crystal  space group  theory  remark  total spin moment [μB per formula unit]
Ba2IrZnO6  Fm-3m  WC  other calculations of this phase find no net moment  2.37
ScVF6  Fm-3m, No. 225  r2SCAN+SOC  other calculations of this phase find no net moment  2.0
half-Heusler NiZnSb  -  DFT-r2SCAN  -  0.00
Ta3C2H  R3m  DFT-r2SCAN  -  0.00
Cs2NaVO4  P21/m, No. 11  DFT-r2SCAN  -  0.00
KCa3RhO6  R-3c, No. 167  DFT-r2SCAN  -  0.00
RuGe53  F-43m, No. 216  r2SCANh  -  0.00
GaTeCl  Pnnm, No. 58  optB86b-vdW  -  0.00